Calculated properties

When Ca2ZnO3 in Cmc21 is calculated with G0W0 with the Bethe-Salpeter equation (from r2SCAN), the lowest direct excitonic transition energy from G₀W₀ and the Bethe–Salpeter equation is 4.37 eV and the computed binding energy of the exciton associated with the optical gap is 0.42 eV.
When Hg2Zn3S2Te3 in #44 is calculated with HSE06, the computed Eg^dir is 0.703 eV and the directionally averaged hole effective mass (harmonic mean) is 0.212 m_e.
We ran r²SCAN on TaNb3Se2 in #12 and found that its EFG tensor eigenvalue Vzz for Ta is -18.7 ×10²¹ V/m², its EFG asymmetry parameter η at the Ta site is 0.21, its absolute value of the nuclear quadrupole coupling constant of tantalum is 1433 MHz and its highest-frequency Ta NQR line is 306 MHz.
We ran r²SCAN on V_S (q = 0) in CuBSeS in #9 (S-rich) and found that its formation energy is 3.1 eV.
When Na2FeU2(C2O4)6·4H2O in P-1 is calculated with r2SCAN+U shifted to the HSE06 gap, the computed excess of the optical onset over the energy gap is 0.80 eV, the threshold energy for direct absorption of 10 per micrometer is 5.45 eV, the direct optical absorption coefficient α at λ = 589 nm is 0.00 per μm and the ideal solar conversion efficiency of a 0.5 micron thick PV cell without phonon-assisted absorption is 3.9 %.
When Zr3IrCuNiAl3 in P-6 is calculated with PET-OMat-S (machine-learned potential), the cell volume per atom is 17 Å³/atom.
We ran HSE06 on LiMoO2(AsO4) in #4 and found that its computed smallest direct gap is 4.05 eV and its bandgap calculated with spin–orbit coupling (SOC) is 4.05 eV.
We ran r2SCAN shifted to the HSE06 gap on K2CdPb in Cmcm and found that its long-wavelength limit of the optical refractive index n∞ is 3.80, its high-frequency dielectric constant is 14.4, its RI at 589 nm is 2.82, its long-wavelength birefringence is 0.921, its birefringence at a wavelength of 589 nm is 1.057 and its threshold energy for direct absorption of 1 per micrometer is 0.46 eV.
We ran r2SCAN+rVV10 on Ba2Rh in #12 and found that its plasma frequency ωp is 2.37 eV, its √⟨v_F²⟩ is 3.56 ×10⁵ m/s, its resistivity–mean free path product (ρλ) is 33.1 ×10⁻¹⁶ Ω m², its ħω_p,min is 1.95 eV, its ħω_p (max) is 2.59 eV and its figure of merit ρλ along the optimal transport axis is 27.6 ×10⁻¹⁶ Ω m².
We ran r2SCAN+rVV10 on Tl2AgLuCl6 in #2 and found that its Lu 4f orbital occupancy per atom is 14, its occupied Lu 4f band center relative to the valence band maximum is -3.61 eV, its Cl 3p orbital occupancy per atom is 5.5 and its occupied Cl 3p band center relative to the valence band maximum is -2.46 eV.
We ran DD-RSH-CAM with spin-orbit coupling on Sc2BrF5 in P4/mmm and found that its computed Eg^dir − Eg (DD-RSH-CAM) is 0.00 eV.
We ran r²SCAN on La2CuGaS5 in #36 and found that its cell volume per atom is 22 Å³/atom.
When K2BaTa2O7 in I4/mmm (on the lattice of K2SrTa2O7) is calculated with PBEsol, the lowest zone-center optical phonon frequency (negative if imaginary) is 71.87 cm-1, the one-third of the trace of the high-frequency dielectric tensor is 4.312, the long-wavelength index of refraction (isotropic average) is 2.076 and the birefringence n∥ − n⊥ relative to the optic axis is -0.155.
We ran r2SCAN+rVV10 on AgInBi in #216 and found that its imaginary part of the dielectric constant due to interband transitions at 3 eV is 6.6 and its imaginary part of the dielectric constant due to interband transitions at 5 eV is 4.7.
We ran r²SCAN on migration of the Sn interstitial in titanium dioxide (anatase, charge state +4) (remark: In r2SCAN a form with the displaced host atom further from the guest, or the host further rearranged, lies up to 0.2 eV below the lowest compact form; this method missed its lab check) and found that its barrier to long-range migration in 3D is 1.48 eV.
When Pb2Hg2S3Se in #166 is calculated with PET-OMAD-S (machine-learned potential), the lowest zone-center optical phonon frequency (negative if imaginary) is -94.67 cm-1.
We ran r²SCAN on olivine-type Mg2SiS4 in Pnma and found that its mass per unit volume is 2.43 g/cm³, its E_hull (compound itself excluded from the hull) is -44 meV atom⁻¹ and its cohesive energy (E_coh) is 4.17 eV/atom.
When BaHgMnCl4 in P21/m is calculated with r2SCAN+U+rVV10, the energy above the hull (EAH) is 145 meV atom⁻¹, the mass per unit volume is 4.27 g/cm³ and the formation energy E_f calculated with spin–orbit coupling (SOC) is -1.810 eV/atom.
We ran r²SCAN on HfTaAs in Pnma and found that its cell volume per atom is 18 Å³/atom.
When Ba6SnO2 in #12 is calculated with r2SCAN+rVV10, the net magnetization is 0.2 μB/atom.
When La3ZnO6 in Cmc21 is calculated with r²SCAN, the cell volume per atom is 16 Å³/atom.
Measurements on MnMoO4 (α, C2/m) find a density of 4.05 g/cm³ (297 K, pycnometry). When manganese molybdate in #63 is calculated with r2SCAN+U, the energy above the hull (EAH) is 20 meV atom⁻¹ and the mass per unit volume is 4.22 g/cm³.
When RbLi2YCl6 in #148 (at 2 GPa) is calculated with r2SCAN+D3(BJ)-ATM, the lowest zone-center optical phonon frequency (negative if imaginary) is 54.24 cm-1, the one-third of the trace of the high-frequency dielectric tensor is 2.574, the long-wavelength index of refraction (isotropic average) is 1.604 and the birefringence n∥ − n⊥ relative to the optic axis is -0.081.
When holes in CdGeAsP in #9 is calculated with r2SCAN + spin-orbit coupling (remark: The undoped crystal's own electrons and holes change the coefficient by 10 μV/K or more up to 10¹⁸ per cm³ at 900 K, and the second set's often at heavier doping and lower temperature too. Those values hang on the gap, and on giving electrons and holes the same relaxation time. r2SCAN usually makes a gap too narrow. HSE06 gives these bands a gap of 1.06 eV), the maximum PF/τ at 300 K is 9.1 ×10¹⁰ W/(m K² s), the maximum PF/τ at 600 K is 31 ×10¹⁰ W/(m K² s) and the maximum PF/τ at 900 K is 54 ×10¹⁰ W/(m K² s).